DFT results

crystal; symmetry; method; result
Ta3Fe; Pm-3n; r2SCAN+rVV10; "conventional cell volume (Z = 2) 127.5 Å³; volume per atom 15.94 Å³"
Pt2GeSi; Pmma; PBE; "unit cell volume (8 atoms) 125.1 Å³; volume per atom 15.64 Å³"
cubic Cu6GdNaO8; #200; r2SCAN+U; "unit cell volume (16 atoms) 171.5 Å³; volume per atom 10.72 Å³"
monoclinic Ga2In4Se3S3; #8; PBE+D3(BJ); volume of the unit cell (24 atoms) 575.9 Å³
beta-nickel monoaluminide; -; PBE; "volume of the unit cell 24.19 Å³; number of formula units Z 1; volume per atom 12.09 Å³"
Pb8S5SeTe2; P2/m; PET-MAD-S 1.6 (machine-learned potential); "volume of the unit cell 466.3 Å³; number of formula units Z 1"
PbGeO2Te; I4mm; MACE-MPA-0 (machine-learned potential); "conventional cell volume 193.1 Å³; number of formula units Z 2"
trigonal Mo4WNb; #156; HISS; unit cell volume (Z = 1) 94.34 Å³